Zr2NbGe in P4/mmm
functional: DFT (r2SCAN)
wavelength (dip in reflectance): 600 nm
reflectance (dip in reflectance): 53 %